Computed values

- Al6Co3Ir3Ta4 (space group Fmm2, no. 42): DFT (PBEsol) unit-cell volume 909.5 Å³, number of atoms in the cell 64
- beta-zirconium monosilicide (space group Cmcm, no. 63): hybrid DFT (HSE06) unit-cell volume 139.5 Å³, number of formula units Z 4
- IrNi2Sr2 (space group Immm, no. 71): BEEF-vdW unit-cell volume (10 atoms) 215.7 Å³
- MgO2Pb (space group P4mm, no. 99): vdW-DF-cx (remark: doubtful: it relaxed to a cell whose proportions differ from the given one's by over 8%) unit-cell volume 65.99 Å³, number of atoms in the cell 4, volume per atom 16.50 Å³
- As4GeS8 (space group F-43m): vdW-DF3-opt2 unit-cell volume 1168 Å³, number of formula units Z 4
- RhCo3Ni2Al6 (space group C2/m): DFT (PBEsol) unit-cell volume (Z = 2) 283.3 Å³
- silver indium diselenide (AgInSe2) (space group R-3m, no. 166): hybrid DFT (HSE06) unit-cell volume (hexagonal axes, Z = 3) 272.3 Å³, volume per atom 22.69 Å³
- GePt3Y (space group P4mm, no. 99): DFT (r2SCAN) unit-cell volume 93.15 Å³, number of atoms in the cell 5
- GaB3N2As2 (space group Cm): PBE+D3(BJ) unit-cell volume 206.8 Å³, number of atoms in the cell 16, volume per atom 12.92 Å³
- AgCu5P2 (space group P31m, no. 157): r2SCAN+rVV10 unit-cell volume 313.2 Å³, number of formula units Z 3, volume per atom 13.05 Å³
- InPd (space group Pnma, no. 62): AM05 unit-cell volume (Z = 4) 141.6 Å³, volume per atom 17.70 Å³
- La2CoRh3Pt6 (space group C2/m): DFT (r2SCAN) (remark: not the ground state) unit-cell volume 431.3 Å³, number of formula units Z 2, volume per atom 17.97 Å³
- ReRuTa2 (space group Fm-3m, no. 225): DFT (r2SCAN) unit-cell volume 255.0 Å³, number of atoms in the cell 16
- Sr2Ag2MnO2Se2 (space group I4/mmm): PET-OMat-S (machine-learned potential) unit-cell volume (Z = 2) 346.5 Å³
- V2Fe (space group I4/mmm): DFT (PBEsol) unit-cell volume 70.97 Å³, number of atoms in the cell 6
- ordered In0.75Al0.25P (space group R3m, no. 160): DFT (PBEsol) unit-cell volume (hexagonal axes, 24 atoms) 578.0 Å³, volume per atom 24.08 Å³